Computed values

crystal & symmetry & functional & result \\
\hline
NiGe4 & P4/mmm, tetragonal & r2SCAN+rVV10 & volume of the unit cell (5 atoms) 84.55 Å³; volume per atom 16.91 Å³ \\
BaZn2As2 & Pnma, orthorhombic & HSE06+D3 & cell volume 441.2 Å³; number of formula units Z 4 \\
α-vanadium hemicarbide & - & PBE+D3 & unit-cell volume (Z = 4) 127.0 Å³ \\
Ag2AlBO4 & I-4, tetragonal & hybrid DFT (HSE06) & unit cell volume (16 atoms) 174.4 Å³; volume per atom 10.90 Å³ \\
zinc-blende gallium monophosphide & F-43m, cubic & revPBE & unit cell volume (8 atoms) 173.5 Å³; volume per atom 21.68 Å³ \\
Ti2PtSiGe & Immm & DFT-PBEsol & unit-cell volume (Z = 8) 598.5 Å³ \\
W2ReC3 & P63/mmc & DFT (r2SCAN) & unit cell volume 123.2 Å³; number of atoms in the cell 12 \\
Ba2CaCu2Tl2O8 & I4/mmm & DFT-PBEsol & cell volume 434.2 Å³; number of atoms in the cell 30 \\
CdAuSn & F-43m & hybrid DFT (HSE06) & volume of the conventional unit cell 283.1 Å³; number of atoms in the cell 12 \\
KNaS & P4/nmm, tetragonal & DFT (r2SCAN) & unit cell volume 154.6 Å³; number of formula units Z 2 \\
Zr4FeIr3 & I4/mmm, tetragonal & DFT (r2SCAN) & unit cell volume 281.6 Å³; number of formula units Z 2 \\
PdAu5Zn4 & Cmmm, orthorhombic & DFT (r2SCAN) & unit-cell volume 313.0 Å³; number of atoms in the cell 20; volume per atom 15.65 Å³ \\
TiZrCrMo3 & R3m, rhombohedral & r2SCAN+rVV10 & unit cell volume (hexagonal axes) 298.2 Å³; number of formula units Z 3 \\
K2LiSb & Cmcm & hybrid DFT (HSE06) & unit cell volume 570.9 Å³; number of formula units Z 4; volume per atom 35.68 Å³ \\
BaCu2S2 & P21/c, monoclinic & DFT (r2SCAN) & cell volume V (Z = 2) 223.4 Å³ \\
CsVOBrCl3 & P1 & DFT (r2SCAN) & cell volume V (Z = 1) 203.7 Å³ \\